Computed values

crystal & symmetry & case & method & remark & result \\
\hline
InGa2N3 & Cm & - & HSE06 hybrid DFT & - & calculated band-gap energy 1.9 eV \\
Sr$_{3}$PaO$_{6}$ & R-3, No. 148 & - & r2SCAN meta-GGA & - & worst-axis ρ$_{0λ}$ 112 ×10⁻¹⁶ Ω m²; transport spin polarisation -100 % \\
VNiPt6 & P4/mmm & - & r2SCAN meta-GGA & - & abs(C$_{Q}$) for Ni 37.6 MHz; highest ν$_{NQR}$(Ni) 18.8 MHz \\
K$_{2}$BaCdP$_{2}$ & Pmc2$_{1}$, No. 26 & - & r2SCAN+rVV10 & - & a-axis hole mass m$_{h}$,a 0.71 m_e; m*$_{h}$,∥c 1.0 m_e; hole effective mass along the b axis 20 m_e \\
YAgO$_{2}$ & P6$_{3}$/mmc, No. 194 & at 4 GPa & r2SCAN meta-GGA & - & volume per atom 16 Å3/atom \\
Co$_{2}$GeS$_{4}$ & Fd-3m, No. 227 & at 300 K & r2SCAN meta-GGA & - & third- to second-order force ratio F$_{3}$/F$_{2}$ in percent at classical thermal displacements 21; percentage of the inverse lifetime of heat-carrying phonons due to four-phonon collisions 4; percent of lattice heat conduction due to interband phonon tunneling 9 \\
ordered Ta$_{0.5}$Nb$_{0.5}$C & P4/mmm, No. 123 & - & PBEsol + spin-orbit coupling & - & electrical resistivity along the a axis at room temperature 17 uOhm cm; c-axis resistivity at room temperature 16 uOhm cm \\
ZrSSe & Pmn21 & sheet, 3 layers & rVV10 & - & cleavage energy 0.4 J m⁻² \\
C$_{6}$H$_{4}$Cl$_{2}$N$_{2}$Ni & Pnma, No. 62 & - & r2SCAN+rVV10 & - & shortest C–H bond length 1.08 Å; shortest C–N bond length 1.16 Å; distance between nearest carbon atoms 1.38 Å; shortest Ni–N bond length 2.03 Å; shortest Ni–Cl bond length 2.36 Å \\
La$_{2}$SnN & Cccm, No. 66 & - & r2SCAN+rVV10 & - & mean atoms-in-molecules (AIM) charge on La 1.53 e; mean atoms-in-molecules (AIM) charge on Sn -1.35 e; mean atoms-in-molecules (AIM) charge on N -1.71 e \\
Ca$_{8}$Fe$_{3}$N$_{8}$ & C2/m, No. 12 & - & r2SCAN meta-GGA & - & B$_{0}$ 83 GPa \\
Co(0001) on TiO2-ended SrTiO3(001) (cubic perovskite structure) & - & - & r2SCAN+rVV10 with HSE06 band edges & - & E$_{c}$ − E$_{F}$ at the interface 0.386 eV \\
rock-salt ScN & - & at 300 K & r2SCAN meta-GGA & - & median mean free path of heat-carrying phonons 43 nm; v$_{median}$ of heat-carrying phonons 5.8 km/s; median relaxation time of heat-carrying phonons 5.9 ps \\
Ag$_{6}$MnSe$_{4}$ & I-42m, No. 121 & - & r2SCAN meta-GGA & - & avg. Bader vol. (Ag) 19.3 Å³; avg. Bader vol. (Mn) 13.3 Å³; avg. Bader vol. (Se) 25.9 Å³ \\
W$_{2}$Ru$_{3}$Ir$_{3}$ & Pm, No. 6 & - & r2SCAN meta-GGA & - & D(E$_{F}$) 0.41 per eV per atom \\
orthorhombic RbLi2F3 & Immm & - & AM05 & doubtful: it relaxed to a cell whose proportions differ from the given one's by over 8% & volume per atom 13 Å3/atom \\
BaAu2Sb2 & P21/m & (100) surface, ending in Au over BaAuSb & r2SCAN+rVV10 & - & E$_{vac}$ − E$_{F}$ 4.0 eV \\
La$_{2}$PdAuGe$_{2}$ & P-6m2, No. 187 & - & r2SCAN meta-GGA & - & Fermi-level DOS including spin-orbit effects 0.37 per eV per atom \\
Sr3CuSb2O9 & C2/m & - & r2SCAN meta-GGA & elastically unstable & stiffness coefficient c$_{46}$ 69.5 GPa \\
Rb$_{2}$Y$_{2}$ZrS$_{6}$ & C2/m, No. 12 & - & r2SCAN+rVV10 & - & hole effective mass along the b axis 0.58 m_e; a-axis hole mass m$_{h}$,a 0.61 m_e; hole effective mass perpendicular to the ab plane 21 m_e \\
Ni(ClO$_{4}$)$_{2}$ & R-3, No. 148 & - & r2SCAN+rVV10 & - & E$_{hull}$ 164 meV per atom; energy of cohesion 2.95 eV/atom; density 3.16 g/cm³ \\
TiGeSi & Cmcm & - & r2SCAN meta-GGA & - & EFG V$_{zz}$ (Ti) 0.22 ×10²¹ V/m²; η$_{Q}$(Ti) 0.92; abs(C$_{Q}$) for Ti 1.29 MHz; highest ν$_{NQR}$(Ti) 0.251 MHz; EFG V$_{zz}$ (Ge) 14.9 ×10²¹ V/m²; η$_{Q}$(Ge) 0.26 \\
Li2O & Pnma & - & DD-RSH-CAM & - & calculated minimum direct energy gap 9.706 eV \\
Sr3PdSn3Bi2 & P31m & - & PBEsol+DMFT & - & largest paramagnetic-state d-shell local moment at long times 0.019 Bohr magnetons; maximum equal-time d-shell moment 0.640 Bohr magnetons \\
CsKMnF$_{4}$ & I4mm, No. 107 & - & r2SCAN+U & - & electron DOS mass m$_{de}$ 0.50 m_e; effective density of states for electrons at room temperature 8.9e+18 per cm³; gap to the next-higher conduction band in the same spin channel 1.44 eV; hole mass 42 m_e; m$_{dh}$* 26 m_e; VB effective density of states at room temperature 3.4e+21 per cm³ \\
Ge$_{2}$SbSe$_{3}$ & P2$_{1}$/m, No. 11 & - & r2SCAN+rVV10 & - & C$_{abs}$/V of a small sphere in water (400–700 nm) 7.7 μm²/μm³; C$_{abs}$/V of a small sphere in water (700–1350 nm) 3.2 μm²/μm³ \\
Ca2MgPd3Sn4 & P-4m2 & - & r2SCAN meta-GGA & - & mean atoms-in-molecules (AIM) charge on Ca 1.43 e; mean atoms-in-molecules (AIM) charge on Mg 1.51 e; mean atoms-in-molecules (AIM) charge on Pd -1.04 e; mean atoms-in-molecules (AIM) charge on Sn -0.32 e \\
Co$_{25}$Pb$_{2}$ & I4/mmm, No. 139 & middle pair & r2SCAN meta-GGA & doubtful & total spin moment per cell 44.74 Bohr magnetons; energy change ΔE on forming the pair from isolated defects -0.513 eV \\
Y$_{2}$CoGa & Amm2, No. 38 & - & r2SCAN meta-GGA & - & shortest Co–Ga bond length 2.57 Å; shortest Y–Co bond length 2.94 Å; shortest Y–Ga bond length 2.97 Å \\
RbFePaO$_{4}$ & Imma, No. 74 & - & r2SCAN+U & - & electron DOS mass m$_{de}$ 6.4 m_e; effective density of states for electrons at room temperature 4e+20 per cm³; gap to the next-higher conduction band in the same spin channel 0.00 eV; hole mass 37 m_e; m$_{dh}$* 28 m_e; VB effective density of states at room temperature 3.8e+21 per cm³ \\
half-Heusler TmPtSb & - & Sn$_\text{Sb}$, in the growth that favours it most & r2SCAN with HSE06 band edges & Its formation energy is below zero at every Fermi level, so either the crystal takes up this defect in bulk, or a competing phase that would limit it isn't listed & formation energy at the VBM for charge state 0 -0.18 eV; formation energy at the VBM for charge state -1 -0.17 eV \\
C$_{12}$H$_{10}$Cl$_{2}$N$_{2}$O$_{6}$ & P-1, No. 2 & - & r2SCAN+rVV10 & - & effective mass of electrons 2.60 m_e \\